cubic Cs<sub>3</sub>SbO<sub>3</sub> (P2<sub>1</sub>3, no. 198) | r2SCAN and r2SCAN+rVV10 (remark: signs depend on the cell's orientation) | Pockels coefficient r<sub>41</sub>: -0.10 pm/V
monoclinic Cd₂Hg₃SSeTe₃ (Cm, #8) | LDA (remark: doubtful: it includes the strain energy of another functional's geometry) | E<sub>f</sub>: -0.27 eV atom⁻¹
tetragonal Y<sub>2</sub>NiO<sub>4</sub> (I4/mmm, no. 139), in the unit cell of La<sub>2</sub>NiO<sub>4</sub> | HSE06 | net magnetization: 0.00 μ_B/atom
orthorhombic CH<sub>3</sub>GeNO (Pnma, no. 62), under 2 GPa | DD-r2SCANH | calculated minimum direct band gap: 8.517 eV
Th2Ni17-type Y<sub>2</sub>Ni<sub>17</sub> | r2SCAN | D(E<sub>F</sub>): 0.98 per eV per atom
tetragonal V<sub>3</sub>WMn<sub>2</sub> (P4/mmm, no. 123) | r2SCAN + spin-orbit coupling | magnetic anisotropy energy density: -1.59 MJ/m³ | magneto-crystalline anisotropy energy E<sub>MCA</sub>: -0.16 meV per magnetic atom
tetragonal Sr<sub>2</sub>RhPd<sub>3</sub>As<sub>4</sub> (P-4m2, no. 115) | r2SCAN | interband ε<sub>2</sub> at 0.5 eV: 60 | interband ε<sub>2</sub> at 0.75 eV: 37 | interband ε<sub>2</sub> at 1 eV: 28 | interband ε<sub>2</sub> at 1.25 eV: 22 | interband ε<sub>2</sub> at 1.5 eV: 20 | interband ε<sub>2</sub> at 2 eV: 9.0
(100) orthorhombic Ca<sub>2</sub>Si surface, top layer Ca, then Ca, from the bulk band edges | r2SCAN | surface ionization energy: 2.40 eV
orthorhombic PtAgAu<sub>4</sub> (Cmmm, no. 65) | r2SCAN | interband ε<sub>2</sub> at 3 eV: 9.2 | interband ε<sub>2</sub> at 5 eV: 4.9
cubic yttrium dihydride (110)/rhombohedral sodium yttrium sulfide (10-14) interface | r2SCAN+rVV10 (remark: this method failed a lab check: work of separation) | interface separation energy: 0.848 J m-2
monoclinic C<sub>8</sub>H<sub>4</sub>Cu<sub>2</sub>IN<sub>5</sub> (C2/c, no. 15) | r2SCAN+rVV10 | number of electrons in occupied 3d states per Cu atom: 9.7 | band center ε_3d − E<sub>VBM</sub> of occupied Cu states: -1.23 eV | number of electrons in occupied 2p states per C atom: 2.5 | band center ε_2p − E<sub>VBM</sub> of occupied C states: -6.09 eV | number of electrons in occupied 2p states per N atom: 3.1 | band center ε_2p − E<sub>VBM</sub> of occupied N states: -5.94 eV
monoclinic Y<sub>2</sub>Zr<sub>2</sub>Se<sub>3</sub>S<sub>3</sub> (Pm, no. 6) | MACE-MPA-0 (machine-learned potential) | modulus of rigidity (Hill average): 25.90 GPa | E<sub>VRH</sub>: 58.68 GPa | ν<sub>H</sub>: 0.133 | longitudinal acoustic velocity (polycrystalline average): 3.705 km s⁻¹ | v<sub>t</sub> (polycrystal): 2.410 km s⁻¹ | elastic-constant Debye temperature T<sub>D</sub>: 266.2 K
rhombohedral CaCu<sub>3</sub>MnRu<sub>3</sub>O<sub>12</sub> (R-3, no. 148) | r2SCAN+U | V/N: 10.2 A^3/atom
rhombohedral SrBi<sub>2</sub>In<sub>2</sub>O<sub>7</sub> (R32, no. 155) | PBEsol (remark: without LO-TO splitting) | highest-frequency Γ mode without LO–TO splitting: 746 1/cm
orthorhombic Cs<sub>2</sub>AgF<sub>4</sub> (Cmce, no. 64) | r2SCAN | shear modulus G: 11.8 GPa | Young's modulus of elasticity: 31.4 GPa | transverse contraction ratio: 0.33 | ρ<sub>calc</sub>: 5.02 g/cm^3 | bulk modulus −V(∂P/∂V): 30.5 GPa | elastic anisotropy index Aᵁ: 1.0
rhombohedral Rb<sub>2</sub>AlTe<sub>3</sub>O<sub>12</sub> (R-3m, no. 166) | HSE06 | calculated lowest direct bandgap: 0.53 eV
trigonal Zr<sub>3</sub>TeBr<sub>7</sub> (P3m1, no. 156) | r2SCAN+rVV10 | conduction-band density-of-states effective mass: 5.1 m₀ | CB effective density of states at room temperature: 2.9e+20 cm⁻³ | E(next same-spin CB) − E(lowest CB): 0.23 eV | m<sub>h</sub>*: 8.4 m₀ | hole density-of-states effective mass: 7.0 m₀ | effective density of states in the valence band at room temperature: 4.7e+20 cm⁻³
TiO<sub>2</sub>(B) (C2/m, no. 12), nitrogen dopant on an oxygen site (NO), Wyckoff position 4i (0.26, 0, 0.15), at the chemical potential limit that most favours the defect | r2SCAN with HSE06 band edges | formation energy at the VBM for charge state +3: -2.15 eV | formation energy at the VBM for charge state +2: -0.93 eV | formation energy at the VBM for charge state 0: 2.73 eV | formation energy at the VBM for charge state -1: 4.26 eV
(100) tetragonal CuAl<sub>2</sub>AsSe<sub>2</sub> surface (I-4m2, no. 119), top layer CuAl<sub>2</sub>AsSe<sub>2</sub>, then CuAl<sub>2</sub>AsSe<sub>2</sub>, from the bulk band edges | r2SCAN | CBM depth below vacuum: 3.91 eV
rhombohedral ScIn<sub>2</sub>Se<sub>4</sub> (R-3m, no. 166) | r2SCAN+rVV10 | ρ<sub>calc</sub>: 5.12 g/cm^3 | formation energy with respect to competing phases: 107 meV per atom | cohesive energy E<sub>c</sub>: 3.93 eV atom⁻¹ | density of states at the Fermi level: 0.53 per eV per atom
Y2MnNiGe4 (Amm2) | r2SCAN | shortest Ni–Ge bond length: 2.27 angstrom | shortest Mn–Ge bond length: 2.38 angstrom | shortest Y–Ge bond length: 3.07 angstrom
rhombohedral RbLiTlBi (R3m, no. 160) | r2SCAN+rVV10 | energy above the convex hull: 27 meV per atom | cohesive energy E<sub>c</sub>: 2.25 eV atom⁻¹ | ρ<sub>calc</sub>: 6.08 g/cm^3 | formation energy E<sub>f</sub> calculated with spin–orbit coupling (SOC): -0.412 eV atom⁻¹
cubic AuCr<sub>4</sub>GaS<sub>8</sub> (F-43m, no. 216), neutral sulfur monovacancy (VS) (next to 1 Au and 3 Cr), 28-atom supercell | r2SCAN (remark: not the ground state; doubtful: the moment doesn't fit the electron count, so bands are partly filled on this k-mesh) | M<sub>tot</sub> per cell: 25.65 μ_B | largest on-site spin moment: 3.243 μ_B
tetragonal Cu<sub>2</sub>TaPdTe<sub>4</sub> (P-42m, no. 111) | r2SCAN | shear modulus G: 8 GPa | Young's modulus of elasticity: 21 GPa